Calculated properties

Q: What does r²SCAN give for Ca3Ga2 (C2/c)?
A: The hull distance is 9 meV atom⁻¹, the E_coh per atom is 2.84 eV/atom, the density of states at the Fermi energy is 0.56 per eV per atom, the γ_bare is 6.65 mJ/(mol K²) and the calculated density is 3.18 g/cm³.